Calculated properties

Task: estimate the DFT-r2SCAN result for KSr7V4O16TeI (Cm).
Answer: total spin moment 0.00 μB per formula unit

Task: estimate the DFT (LDA) result for Zn₃NiO₄ (No. 65) (remark: not the ground state).
Answer: magnetic moment 2.0 μB per formula unit

Task: estimate the DFT-r2SCAN result for Na₂OsF₇ (No. 14).
Answer: total spin moment 0.00 μB/formula unit

Task: estimate the DFT-r2SCAN result for Ta₄IrC₃ (No. 194).
Answer: net moment 0.00 μB/formula unit

Q: What does DFT (LDA) give for FeIr₄Al₃ (No. 123)?
A: The net magnetic moment is 4.16 μB/formula unit.

Task: estimate the r²SCAN+rVV10 result for Zn2TeSe (R3m).
Answer: magnetic moment 0.00 μB per formula unit

Q: What does r²SCAN+rVV10 give for cesium hexachlorobismuthate(III) (Cs₃BiCl₆) (No. 14)?
A: The total magnetization per formula unit is 0.00 Bohr magnetons.

Task: estimate the DFT-r2SCAN result for magnesium bismuthate (Bi₂MgO₆) (No. 150).
Answer: total magnetic moment 0.00 μB per formula unit

Q: What does DFT-PBE give for KMoF₄ (No. 127)?
A: The total magnetization per formula unit is 0.00 Bohr magnetons.

Q: What does DFT-r2SCAN give for Ta₂Mo₂C₃ (No. 12)?
A: The total magnetic moment is 0.00 μB/formula unit.

Task: estimate the DFT-r2SCAN result for Ni2Pt (I4/mmm).
Answer: net moment per formula unit 1.84 μB

Q: What does DFT-r2SCAN give for Zr₄CoNiBi₂ (No. 6)?
A: The net magnetic moment is 0.00 μB per formula unit.